{"compound": "alpha-SnS", "space_group": "Pnma", "method": "HSE06 + spin-orbit coupling", "undoped Seebeck coefficient with scattering by density of states (600 K) [μV/K]": -297, "undoped Seebeck coefficient with scattering by density of states (900 K) [μV/K]": -231}